Computed values

r2SCAN+D3(BJ) predicts that Bi<sub>2</sub>SeTe<sub>2</sub> (space group C2/m) has a volume of the unit cell (10 atoms) of 329.9 Å³ and a volume per atom of 32.99 Å³.